DFT results

At the DFT-PBEsol level, Sc₃InO (space group #221) shows a bulk modulus of 108 GPa.
At the DFT-r2SCAN level, Ta₆Fe₇ μ phase shows a plasma frequency of 2.18 eV, a rms Fermi velocity of 1.82 ×10⁵ m/s, a resistivity times mean free path of 21.3 ×10⁻¹⁶ Ω m², a lowest plasma frequency of 1.27 eV, a highest plasma frequency of 2.51 eV and a resistivity times mean free path along best axis of 16.2 ×10⁻¹⁶ Ω m².
At the DFT-r2SCAN level, BaAgAuGa₂ (space group #44) (remark: metallic, and in good metals electrons carry most of the heat) shows an electronic thermal conductivity by Wiedemann Franz at 300 K of 24 W/(m K), a bulk over shear modulus of 2.99, a longitudinal sound speed of 3.29 km/s, a transverse sound speed of 1.58 km/s, a mean sound speed of 1.78 km/s, a Debye temperature of 186 K and a minimum lattice thermal conductivity of 0.44 W/(m K).
At the r2SCAN+DMFT at 600 K with a fixed double counting, paramagnetic level, Y₂NiZn₁₆ (space group #160) shows a paramagnet's gap by DMFT of 0.0 eV, a mass enhancement by DMFT of 1.04, an electronic heat capacity coefficient γ by DMFT, per formula unit of 15.1 mJ/(mol K²), a largest instantaneous local moment along one axis by DMFT of 0.89 μB and a paramagnet's largest lasting local moment along one axis by DMFT of 0.05 μB.
At the DFT-PBEsol level, B20 manganese silicide shows a net moment of 0.46 μB per atom. When it is measured, the saturation moment per atom is 0.2 μB (magnetization measurement).
According to DFT-PBEsol, AuInSn (space group #131) has a volume of 24.0 Å³ per atom.
According to PET-OMAD-S (machine-learned potential), Ta4Au (space group I4/m) has a lowest optical phonon at the zone centre (negative if imaginary) of 95.37 cm⁻¹.
According to DFT-r2SCAN, cubic perovskite barium metagermanate has a field gradient Vzz (Ba) of 0.00 ×10²¹ V/m², a field gradient Vzz (Ge) of 0.00 ×10²¹ V/m², a field gradient Vzz (O) of 15.2 ×10²¹ V/m², a field gradient's asymmetry (O) of 0.00, a quadrupole coupling size (O) of 9.38 MHz and a highest NQR line (O) of 2.81 MHz.